Computed values

Crystal  Symmetry  Functional  Result
GaAl₂P₃  I-4m2  DFT-LDA  volume of the unit cell (12 atoms) 241.9 Å³; volume per atom 20.16 Å³
Al4Se3S  P-6m2  PBE+D3(BJ)  unit cell volume (16 atoms) 379.2 Å³; volume per atom 23.70 Å³
InGaS₃  R3c  GGA-PBE  conventional cell volume (hexagonal axes, 30 atoms) 623.3 Å³
Na₂AgFeF₆  P2₁/c  r²SCAN  conventional cell volume (Z = 2) 264.0 Å³
Ba₂AlTaO₆  Fm-3m  GGA-PBE  cell volume V 522.2 Å³; number of formula units Z 4
BaAgPO₄  P-42c  SevenNet-0+D3(BJ) (machine-learned potential)  unit-cell volume 283.6 Å³; number of formula units Z 2
MnPd₂Ni  Pmm2  GGA-PBEsol  volume of the conventional unit cell (4 atoms) 53.19 Å³
Ta3Nb2WC6  P3m1  r²SCAN  unit cell volume (12 atoms) 132.6 Å³